LaScSi (I4/mmm, #139) by DFT-r2SCAN -> lowest zone-center optical phonon frequency (negative if imaginary) 79.90 1/cm, isotropically averaged linear thermal expansion coefficient (TEC) at 300 K 11.95 ppm/°C, Gruneisen gamma at 300 K 1.435, heat capacity at 300 K under constant pressure 74.19 J/(mol K), third-law entropy at 298.15 K 108.39 J/(mol K)
Sc₂NiAl (P4/mmm, #123) by DFT-r2SCAN -> energy above the convex hull 44 meV/atom, cohesive energy per atom 4.55 eV per atom, electronic DOS g(E_F) 0.55 per eV per atom, Sommerfeld parameter γ from the bare DOS at E_F 5.20 mJ/(mol K²), crystallographic density D_x 4.16 g/cc
Zr2CrAg (P4/mmm), -1% biaxial strain in the (001) plane by PBEsol+DMFT -> Sommerfeld constant 12.752 mJ/(mol K²)
V₂FeCo₉ (P4/mmm, #123) by DFT-r2SCAN -> energy above the convex hull 70 meV/atom, cohesive energy per atom 4.73 eV per atom, electronic DOS g(E_F) 0.82 per eV per atom, Sommerfeld parameter γ from the bare DOS at E_F 23.0 mJ/(mol K²), crystallographic density D_x 8.68 g/cc
Cu2CdPbTe4 (I-42m) by DFT-PBEsol -> lowest zone-center optical phonon frequency (negative if imaginary) 40.42 1/cm, isotropically averaged linear thermal expansion coefficient (TEC) at 300 K 7.024 ppm/°C, Gruneisen gamma at 300 K 0.753, heat capacity at 300 K under constant pressure 196.88 J/(mol K), third-law entropy at 298.15 K 368.24 J/(mol K)
CuNi₄Se₈ (F-43m, #216) by r2SCAN, harmonic -> vibrational contribution to the entropy at 298 K using the r²SCAN functional 422 J/(mol K), r2SCAN wavenumber of the highest optical mode at Γ excluding the non-analytical term 278 1/cm, phonon ω_min (r2SCAN, negative if imaginary, else 0) 0 1/cm, lowest optical phonon frequency ω_opt(Γ) in r2SCAN (< 0 if imaginary) 97 1/cm, mode-averaged phonon frequency ω_avg from the r2SCAN meta-GGA 175 1/cm, r2SCAN zero-point vibrational energy 32.6 meV/atom
Hf₄Zr₃In (Immm, #71) by DFT-r2SCAN -> energy above the convex hull 48 meV/atom, cohesive energy per atom 5.72 eV per atom, electronic DOS g(E_F) 0.98 per eV per atom, Sommerfeld parameter γ from the bare DOS at E_F 18.48 mJ/(mol K²), crystallographic density D_x 10.17 g/cc, SOC-corrected formation energy -0.104 eV per atom
ZrCuZnSn (Pmmm, #47) by DFT-r2SCAN -> energy above the convex hull 62 meV/atom, cohesive energy per atom 3.88 eV per atom, electronic DOS g(E_F) 0.33 per eV per atom, Sommerfeld parameter γ from the bare DOS at E_F 3.12 mJ/(mol K²), crystallographic density D_x 8.02 g/cc, SOC-corrected formation energy -0.296 eV per atom